First-principles data

| Crystal | Symmetry | Functional | Result |
|---|---|---|---|
| trigonal BiNiPt | P-3m1, No. 164 | r2SCAN+rVV10 | cell volume 117.4 Å³; number of atoms in the cell 6 |
| tetragonal Cs2Ge4Ni4Sr | I4/mmm, No. 139 | r2SCAN+rVV10 | cell volume V 584.1 Å³; number of atoms in the cell 22 |
| tetragonal PbS2 | P42/mnm, No. 136 | r2SCAN+SOC | unit-cell volume (Z = 2) 160.1 Å³ |
| rhombohedral AlO6Ti3 | R3, No. 146 | GFN1-xTB (tight binding) | conventional cell volume (hexagonal axes, 30 atoms) 286.2 Å³ |
| monoclinic Cl5Pb2Rb | P21/c, No. 14 | optB86b-vdW | unit cell volume (32 atoms) 892.5 Å³ |
| hexagonal As3BGaIn | P63mc, No. 186 | PBE+D3(BJ) | unit-cell volume (12 atoms) 222.8 Å³ |
| SrPb2SiCl2 | Immm | optB88-vdW | unit cell volume 387.3 Å³; number of formula units Z 2 |
| trigonal AlBaNiSi2 | P-3m1, No. 164 | r2SCAN | cell volume V (Z = 4) 403.8 Å³ |
| tetragonal SeTe4Y5 | I4/m, No. 87 | r2SCAN+rVV10 | cell volume 558.2 Å³; number of formula units Z 2 |
| CsCl-type CoSi | - | PET-OMat-S (machine-learned potential) | unit-cell volume (2 atoms) 21.60 Å³; volume per atom 10.80 Å³ |
| cubic NaS4Sn2 | Fd-3m, No. 227 | r2SCAN+rVV10 | unit cell volume 1347 Å³; number of formula units Z 8; volume per atom 24.06 Å³ |
| rhombohedral As3Ca8I4P | R-3m, No. 166 | r2SCAN+rVV10 | unit cell volume (hexagonal axes) 1446 Å³; number of formula units Z 3 |